* monoclinic Zr2TiFe4As4 (zirconium titanium iron arsenide) (space group Pm, no. 6): r²SCAN titanium electric field gradient (Vzz) -1.73 ×10²¹ V/m², quadrupole asymmetry parameter for titanium 0.13, abs(CQ) for Ti 10.3 MHz, highest ν_NQR(Ti) 2.20 MHz
* hexagonal Ba-Ir-Ga compound Ba2IrGa3 (space group P6_3/mmc, no. 194): r²SCAN barium electric field gradient (Vzz) 6.83 ×10²¹ V/m², quadrupole asymmetry parameter for barium 0.00, abs(CQ) for Ba 39.0 MHz, highest ν_NQR(Ba) 19.5 MHz, gallium electric field gradient (Vzz) -10.2 ×10²¹ V/m², quadrupole asymmetry parameter for gallium 0.63
* PbBi2Nb2O9 (space group I4/mmm): r²SCAN niobium electric field gradient (Vzz) 1.41 ×10²¹ V/m², quadrupole asymmetry parameter for niobium 0.00, abs(CQ) for Nb 10.9 MHz, highest ν_NQR(Nb) 1.82 MHz
* cubic AuTi2S4 (gold titanium sulfide) (space group Fd-3m, no. 227): r²SCAN gold electric field gradient (Vzz) 0.00 ×10²¹ V/m², titanium electric field gradient (Vzz) 0.72 ×10²¹ V/m², quadrupole asymmetry parameter for titanium 0.00, abs(CQ) for Ti 4.31 MHz, highest ν_NQR(Ti) 0.925 MHz, sulfur electric field gradient (Vzz) 4.44 ×10²¹ V/m²
* NbV6Sn6 (space group P6/mmm): r²SCAN niobium electric field gradient (Vzz) -4.48 ×10²¹ V/m², quadrupole asymmetry parameter for niobium 0.33, abs(CQ) for Nb 34.7 MHz, highest ν_NQR(Nb) 5.72 MHz, vanadium electric field gradient (Vzz) -6.22 ×10²¹ V/m², quadrupole asymmetry parameter for vanadium 0.64
* Cr8N (space group P42/mnm): r²SCAN nitrogen electric field gradient (Vzz) -1.95 ×10²¹ V/m², quadrupole asymmetry parameter for nitrogen 0.36, abs(CQ) for N 0.964 MHz, highest ν_NQR(N) 0.810 MHz
* monoclinic C10H14Cu2I2N4Se2 (space group P2_1/c, no. 14): r²SCAN+rVV10 copper electric field gradient (Vzz) -0.95 ×10²¹ V/m², quadrupole asymmetry parameter for copper 0.82, abs(CQ) for Cu 5.06 MHz, highest ν_NQR(Cu) 2.80 MHz, selenium electric field gradient (Vzz) 52.9 ×10²¹ V/m², quadrupole asymmetry parameter for selenium 0.67
* RaNiIO6 (space group P312): r²SCAN iodine electric field gradient (Vzz) 3.14 ×10²¹ V/m², quadrupole asymmetry parameter for iodine 0.48, abs(CQ) for I 52.3 MHz, highest ν_NQR(I) 15.0 MHz, oxygen electric field gradient (Vzz) 13.8 ×10²¹ V/m², quadrupole asymmetry parameter for oxygen 0.32
* vacancy-ordered double perovskite Rb2TiCl6 (space group Fm-3m, no. 225): r²SCAN+rVV10 rubidium electric field gradient (Vzz) 0.00 ×10²¹ V/m², titanium electric field gradient (Vzz) 0.00 ×10²¹ V/m², chlorine electric field gradient (Vzz) 7.47 ×10²¹ V/m², quadrupole asymmetry parameter for chlorine 0.00, abs(CQ) for Cl 14.8 MHz, highest ν_NQR(Cl) 7.38 MHz
* CsPbPuCl6 (space group C2): r²SCAN+U cesium electric field gradient (Vzz) -1.48 ×10²¹ V/m², quadrupole asymmetry parameter for cesium 0.41, abs(CQ) for Cs 0.123 MHz, highest ν_NQR(Cs) 0.026 MHz, lead electric field gradient (Vzz) 3.60 ×10²¹ V/m², quadrupole asymmetry parameter for lead 0.31
* monoclinic La4RhPSe2 (space group P2/m, no. 10): r²SCAN+rVV10 rhodium electric field gradient (Vzz) 10.1 ×10²¹ V/m², quadrupole asymmetry parameter for rhodium 0.01, phosphorus electric field gradient (Vzz) -1.19 ×10²¹ V/m², quadrupole asymmetry parameter for phosphorus 0.88
* tetragonal Ni-Pd compound Ni5Pd4 (space group I4/mmm, no. 139): r²SCAN palladium electric field gradient (Vzz) 0.10 ×10²¹ V/m², quadrupole asymmetry parameter for palladium 0.99, abs(CQ) for Pd 1.62 MHz, highest ν_NQR(Pd) 0.429 MHz
* Ag3OsI2Br6 (space group C2/m): r²SCAN+rVV10 iodine electric field gradient (Vzz) -33.1 ×10²¹ V/m², quadrupole asymmetry parameter for iodine 0.77, abs(CQ) for I 551 MHz, highest ν_NQR(I) 151 MHz
* rhombohedral Rb3U3SnSe8 (rubidium uranium tin selenide) (space group R-3m, no. 166): r²SCAN+rVV10 rubidium electric field gradient (Vzz) -4.10 ×10²¹ V/m², quadrupole asymmetry parameter for rubidium 0.74, abs(CQ) for Rb 13.2 MHz, highest ν_NQR(Rb) 7.19 MHz, tin electric field gradient (Vzz) -1.90 ×10²¹ V/m², quadrupole asymmetry parameter for tin 0.00
* krauskopfite (BaSi2O4(OH)2·2H2O): r²SCAN barium electric field gradient (Vzz) 5.75 ×10²¹ V/m², quadrupole asymmetry parameter for barium 0.37, abs(CQ) for Ba 32.8 MHz, highest ν_NQR(Ba) 16.8 MHz
* SrCa2Pd9 (space group R-3m): r²SCAN strontium electric field gradient (Vzz) 6.06 ×10²¹ V/m², quadrupole asymmetry parameter for strontium 0.00, abs(CQ) for Sr 44.7 MHz, highest ν_NQR(Sr) 7.45 MHz, calcium electric field gradient (Vzz) 0.57 ×10²¹ V/m², quadrupole asymmetry parameter for calcium 0.00
* MgCuAg (space group P4/nmm): r²SCAN magnesium electric field gradient (Vzz) -0.07 ×10²¹ V/m², quadrupole asymmetry parameter for magnesium 0.00, abs(CQ) for Mg 0.317 MHz, highest ν_NQR(Mg) 0.095 MHz, copper electric field gradient (Vzz) 1.84 ×10²¹ V/m², quadrupole asymmetry parameter for copper 0.00
* trigonal ordered Ta0.5Nb0.5Mn2 (space group P-3m1, no. 164): r²SCAN tantalum electric field gradient (Vzz) -8.05 ×10²¹ V/m², quadrupole asymmetry parameter for tantalum 0.88, abs(CQ) for Ta 617 MHz, highest ν_NQR(Ta) 121 MHz, niobium electric field gradient (Vzz) -3.59 ×10²¹ V/m², quadrupole asymmetry parameter for niobium 0.66
* monoclinic HfNbNiGe2 (hafnium niobium nickel germanide) (space group C2/m, no. 12): r²SCAN hafnium electric field gradient (Vzz) -9.29 ×10²¹ V/m², quadrupole asymmetry parameter for hafnium 0.12, abs(CQ) for Hf 757 MHz, highest ν_NQR(Hf) 162 MHz, niobium electric field gradient (Vzz) -4.73 ×10²¹ V/m², quadrupole asymmetry parameter for niobium 0.68
* hexagonal Y3Sc3CuTe2 (yttrium scandium copper telluride) (space group P-62m, no. 189): r²SCAN yttrium electric field gradient (Vzz) 5.34 ×10²¹ V/m², quadrupole asymmetry parameter for yttrium 0.93, scandium electric field gradient (Vzz) -0.94 ×10²¹ V/m², quadrupole asymmetry parameter for scandium 0.51, abs(CQ) for Sc 4.99 MHz, highest ν_NQR(Sc) 1.04 MHz
* CaAs2 (space group Cmcm): r²SCAN calcium electric field gradient (Vzz) -0.71 ×10²¹ V/m², quadrupole asymmetry parameter for calcium 0.02, abs(CQ) for Ca 0.703 MHz, highest ν_NQR(Ca) 0.151 MHz
* rhombohedral NaTlCl2 (sodium thallium chloride) (space group R-3m, no. 166): r²SCAN+rVV10 sodium electric field gradient (Vzz) 0.197 ×10²¹ V/m², quadrupole asymmetry parameter for sodium 0.00, abs(CQ) for Na 0.497 MHz, highest ν_NQR(Na) 0.248 MHz, thallium electric field gradient (Vzz) -6.64 ×10²¹ V/m², quadrupole asymmetry parameter for thallium 0.00
* hexagonal Ti2Co3Si (titanium cobalt silicide) (space group P6_3/mmc, no. 194): r²SCAN titanium electric field gradient (Vzz) 0.30 ×10²¹ V/m², quadrupole asymmetry parameter for titanium 0.00, abs(CQ) for Ti 1.78 MHz, highest ν_NQR(Ti) 0.381 MHz, cobalt electric field gradient (Vzz) 2.65 ×10²¹ V/m², quadrupole asymmetry parameter for cobalt 0.73
* monoclinic KLiCu2Te2 (potassium lithium copper telluride) (space group C2/m, no. 12): r²SCAN potassium electric field gradient (Vzz) -0.77 ×10²¹ V/m², quadrupole asymmetry parameter for potassium 0.12, abs(CQ) for K 1.13 MHz, highest ν_NQR(K) 0.566 MHz, lithium electric field gradient (Vzz) -0.064 ×10²¹ V/m², quadrupole asymmetry parameter for lithium 0.78
* monoclinic Cs2US2F2 (space group C2/m, no. 12): r²SCAN+rVV10 cesium electric field gradient (Vzz) -6.14 ×10²¹ V/m², quadrupole asymmetry parameter for cesium 0.29, abs(CQ) for Cs 0.509 MHz, highest ν_NQR(Cs) 0.108 MHz, sulfur electric field gradient (Vzz) -0.52 ×10²¹ V/m², quadrupole asymmetry parameter for sulfur 0.38
* monoclinic SrCdInBr5 (strontium cadmium indium bromide) (space group C2/c, no. 15): r²SCAN+rVV10 indium electric field gradient (Vzz) 6.97 ×10²¹ V/m², quadrupole asymmetry parameter for indium 0.35, abs(CQ) for In 130 MHz, highest ν_NQR(In) 21.5 MHz
* orthorhombic La-Y-Ni compound LaYNi2 (space group Amm2, no. 38): r²SCAN lanthanum electric field gradient (Vzz) -5.14 ×10²¹ V/m², quadrupole asymmetry parameter for lanthanum 0.15, abs(CQ) for La 25.6 MHz, highest ν_NQR(La) 5.47 MHz, yttrium electric field gradient (Vzz) 2.35 ×10²¹ V/m², quadrupole asymmetry parameter for yttrium 0.98
* CaLu2 (space group Fd-3m): r²SCAN calcium electric field gradient (Vzz) 0.00 ×10²¹ V/m², lutetium electric field gradient (Vzz) -6.16 ×10²¹ V/m², quadrupole asymmetry parameter for lutetium 0.00, abs(CQ) for Lu 520 MHz, highest ν_NQR(Lu) 111 MHz
* orthorhombic Ba-Pd-Ga compound Ba4Pd3Ga (space group Pmm2, no. 25): r²SCAN gallium electric field gradient (Vzz) 6.97 ×10²¹ V/m², quadrupole asymmetry parameter for gallium 0.23, abs(CQ) for Ga 28.8 MHz, highest ν_NQR(Ga) 14.5 MHz
* monoclinic LiTl2MnBr6 (lithium thallium manganese bromide) (space group P2_1/c, no. 14): r²SCAN+U+rVV10 manganese electric field gradient (Vzz) -1.28 ×10²¹ V/m², quadrupole asymmetry parameter for manganese 0.32, abs(CQ) for Mn 10.2 MHz, highest ν_NQR(Mn) 3.01 MHz
* orthorhombic Ta-Ru-Rh compound Ta3RuRh2 (space group Imma, no. 74): r²SCAN ruthenium electric field gradient (Vzz) 0.33 ×10²¹ V/m², quadrupole asymmetry parameter for ruthenium 0.97, abs(CQ) for Ru 3.62 MHz, highest ν_NQR(Ru) 0.963 MHz
* AcNiPuS4 (space group P-1): r²SCAN nickel electric field gradient (Vzz) -4.17 ×10²¹ V/m², quadrupole asymmetry parameter for nickel 0.83, abs(CQ) for Ni 16.3 MHz, highest ν_NQR(Ni) 9.06 MHz, actinium electric field gradient (Vzz) -20.3 ×10²¹ V/m², quadrupole asymmetry parameter for actinium 0.16